Calculated properties

crystal; space group; method; absorption of a small sphere in water (400 to 700 nm) [μm²/μm³]; absorption of a small sphere in water (700 to 1350 nm) [μm²/μm³]
hexagonal ScNi6Ge6; #191; r2SCAN; 14; 5.6
tetragonal TiNbCu2Si4; #99; r2SCAN; 10; 3.3